[r²SCAN+rVV10 with HSE06 band edges] Pb (001)–orthorhombic perovskite-type NaTaO3 (120) interface: electron barrier = -0.03 eV
[r²SCAN+rVV10 with HSE06 band edges] P63/mmc Ru(0001) on F-43m BeSe(111)A (remark: this method failed a lab check: a barrier's change between two metals on one substrate): electron barrier = 1.26 eV, hole barrier = 2.08 eV